Calculated properties

r²SCAN+D3(BJ)-ATM predicts that Al$_{2}$TeS (space group C2/m) has a conventional cell volume of 428.6 Å³, a number of formula units Z of 4 and a volume per atom of 26.79 Å³.
PBEsol predicts that metallic silver (space group Im-3m) has a conventional cell volume (2 atoms) of 33.59 Å³.
PET-OMat-S (machine-learned potential) gives W$_{2}$Mo$_{2}$SiGe$_{7}$ (space group I4mm) a conventional cell volume of 364.3 Å³ and a number of formula units Z of 2.
rev-vdW-DF2 gives germanium(II) selenide (space group Cmcm) a conventional cell volume of 184.0 Å³ and a number of formula units Z of 4.
PBE+D3(BJ) gives calcium magnesium nitride (space group P-3m1) a conventional cell volume (5 atoms) of 64.50 Å³ and a volume per atom of 12.90 Å³.
PET-OMAD-S (machine-learned potential) gives Ga$_{4}$NbVP$_{2}$O$_{16}$ (space group I-4) a conventional cell volume of 839.4 Å³, a number of formula units Z of 2 and a volume per atom of 17.49 Å³.
optPBE-vdW gives barium zinc oxysulfide (space group P3m1) a conventional cell volume (Z = 1) of 88.19 Å³.
optPBE-vdW gives Os4Al (space group I4/m) a conventional cell volume (10 atoms) of 145.0 Å³.
PET-OMAD-S (machine-learned potential) gives Ge$_{3}$SiC (space group Ima2) a conventional cell volume (Z = 4) of 350.8 Å³.
rev-vdW-DF2 predicts that AuTlI4 (space group P21/c) has a conventional cell volume (Z = 2) of 477.9 Å³.
PBEsol predicts that the indium copper gallium oxide InCuGa$_{2}$O$_{4}$ (space group P-6m2) has a conventional cell volume (8 atoms) of 94.55 Å³ and a volume per atom of 11.82 Å³.
PBEsol gives intermetallic SrNi$_{2}$Al (space group R-3m) a conventional cell volume (hexagonal axes, 12 atoms) of 230.9 Å³.
PET-OMat-S (machine-learned potential) gives NbTiSi2 (space group Pmmm) a conventional cell volume (4 atoms) of 61.53 Å³.
r²SCAN+rVV10 gives C$_{8}$H$_{10}$FN$_{3}$O$_{5}$ (space group P2$_{1}$) a conventional cell volume (54 atoms) of 472.5 Å³.
r2SCAN gives intermetallic Sc$_{2}$Sn (space group I4/mmm) a conventional cell volume (12 atoms) of 288.1 Å³ and a volume per atom of 24.01 Å³.
vdW-DF2 predicts that the zinc cadmium oxide Zn$_{3}$CdO$_{4}$ (space group Pmmm) has a conventional cell volume of 94.92 Å³ and a number of atoms in the cell of 8.
SCAN+rVV10 gives MgS$_{2}$O$_{6}$ (space group R3) a conventional cell volume (hexagonal axes) of 360.7 Å³ and a number of formula units Z of 3.
HSE06 gives Cs2AgP (space group Cmcm) a conventional cell volume (Z = 4) of 570.9 Å³.
r²SCAN+rVV10 gives CaPb$_{2}$Br$_{2}$F$_{4}$ (space group P4mm) a conventional cell volume (9 atoms) of 227.2 Å³.
PET-MAD-S 1.6 (machine-learned potential) predicts that cubic boron monoarsenide has a conventional cell volume of 109.5 Å³ and a number of atoms in the cell of 8.
HSE06 gives CuAl$_{2}$AsS$_{2}$ (space group I-4m2) a conventional cell volume of 240.4 Å³ and a number of atoms in the cell of 12.
PBE+U predicts that cubic perovskite caesium cadmium fluoride (space group Pm-3m) has a conventional cell volume (5 atoms) of 94.90 Å³.
PBEsol predicts that Ga$_{2}$SeS (space group Pmn2$_{1}$) has a conventional cell volume of 169.0 Å³, a number of formula units Z of 2 and a volume per atom of 21.12 Å³.
HSE06 predicts that Ba2Be2HfO6 (space group R-3m) has a conventional cell volume (hexagonal axes) of 440.9 Å³, a number of formula units Z of 3 and a volume per atom of 13.36 Å³.
PBE+D3(BJ) predicts that MoWS$_{3}$Te (space group P3m1) has a conventional cell volume (6 atoms) of 112.6 Å³ and a volume per atom of 18.77 Å³.
r2SCAN predicts that intermetallic HfTiNiW$_{3}$ (space group R3m) has a conventional cell volume (hexagonal axes) of 297.1 Å³, a number of atoms in the cell of 18 and a volume per atom of 16.51 Å³.
r2SCAN predicts that intermetallic YbMgPb (space group Pnma) has a conventional cell volume (Z = 4) of 323.9 Å³.
HSE06+D3 predicts that Ba2AsF (space group Pbca) has a conventional cell volume (32 atoms) of 929.9 Å³.
r2SCAN predicts that intermetallic Ta$_{4}$Ru$_{5}$Rh (space group C2/m) has a conventional cell volume of 306.8 Å³ and a number of atoms in the cell of 20.
r2SCAN gives Zr2MnIr3 (space group R-3m) a conventional cell volume (hexagonal axes, 18 atoms) of 296.8 Å³.
PET-OMat-S (machine-learned potential) predicts that B2 ruthenium monoaluminide has a conventional cell volume (2 atoms) of 27.14 Å³.
PBEsol predicts that CsCl-type LiHg (space group Pm-3m) has a conventional cell volume (2 atoms) of 34.41 Å³ and a volume per atom of 17.20 Å³.